DFT results

## L12 CuAu₃(111) deposited on cubic Si(111)
r²SCAN+rVV10 results
remark: this method failed a lab check: work of separation
work of separation: 2.66 J m⁻²

## BaRu₂Ge₂ (barium ruthenium germanide) [#139], spin-orbit: if heavy
linear response in r²SCAN results
EPC constant λ (r2SCAN, SOC-corrected where applicable): 0.23

## Cr6CN3 [P1]
r²SCAN results
elastic stiffness C44: 107 GPa
elastic stiffness C55: 122 GPa
elastic stiffness C66: 152 GPa
elastic stiffness C14: -12.0 GPa
elastic stiffness C15: 7.9 GPa
elastic stiffness C16: 12.0 GPa

## Hf₄SiAs [#124]
r²SCAN results
bare intraband plasma frequency ħω_p: 3.80 eV
lowest of the three principal unscreened plasma energies: 2.28 eV
position of the lowest plasmon resonance: 18.91 eV
solar-weighted absorptance of an optically thick sample: 46 %
luminous transmittance T_lum for a 10 nm thin film: 23 %
width of the hyperbolic region: 0.00 eV

## Po [R-3m], (10-11) surface, 13.1 Å film
r²SCAN results
remark: doubtful
E_surf: 0.2 J m⁻²

## Cu-Au-Sn compound Cu₆AuSn [#187]
LDA results
near-Fermi-level density of states (DOS, window half-width ≈ 0.2 eV): 0.335 states/eV per atom

## Cs2RbCdF6 [Fm-3m]
r²SCAN results
Cd magnetic moment: 0.20 μB
F magnetic moment: 0.13 μB

## stannite Cu2CdSnS4 [I-42m]
PET-OMAD-S (machine-learned potential) results
remark: without LO-TO splitting
ω_max(Γ): 336 cm-1

## Cs₂CdGeS₄ [#82]
HSE results
cell volume per atom: 31 A^3/atom

## Pu₂F₅ (plutonium fluoride) [#15]
r²SCAN+U results
E above hull: 46 meV atom⁻¹
mass density: 9.38 g cm⁻³

## α-quartz SiO2 [P3221], As on Si's site next to interstitial F
PBE0 results
ε(1+/0) − Ev: 0.61 eV

## barium divanadate [#12], Y replacing Ba (Y_Ba), 25% Y
TASK results
net spin magnetization integrated over the cell: 1 μB
largest atomic spin magnetic moment: 0.319 μB

## Ag₂CuF₄ (silver copper fluoride) [#12]
HSE results
maximum absolute site-projected moment within Cu spheres: 0.80 μB

## Cd₆S₅Te [#146]
GGA-PBEsol results
calculated bandgap: 0.9 eV

## Li₂MnPoO₆ [#34]
r²SCAN results
electron occupation of the 3d subshell per manganese atom: 4.8
barycentre of the filled part of the Mn 3d band referenced to the valence band edge Ev: -2.90 eV
electron occupation of the 6p subshell per polonium atom: 1.3
barycentre of the filled part of the Po 6p band referenced to the valence band edge Ev: -4.83 eV
electron occupation of the 2p subshell per oxygen atom: 5.0
barycentre of the filled part of the O 2p band referenced to the valence band edge Ev: -2.29 eV

## amorphous titanium aluminum niobium oxide (Al/(Ti+Al+Nb) = 0.2, Nb/(Ti+Al+Nb) = 0.09)
r²SCAN+rVV10 results
remark: a learned potential made the glass
average Born dynamical charge of aluminum: 3.40 e
average Born dynamical charge of niobium: 6.34 e
average Born dynamical charge of oxygen: -2.48 e
average Born dynamical charge of titanium: 5.07 e